Calculated properties

| formula | symmetry | theory | remark | result |
|---|---|---|---|---|
| TaN-terminated ditantalum nitride (11−21)–aluminum (111) interface | - | r²SCAN+rVV10 | this method failed its lab check | work of separation W_sep 3.06 J m-2; interfacial work of adhesion (bounded above by 2γ of the metal) 2.06 J m-2; angle of contact 0 ° |
| Ga2Al3As4Bi | R3m | DFT-r2SCAN | - | average volume per atom 24.5 A^3/atom |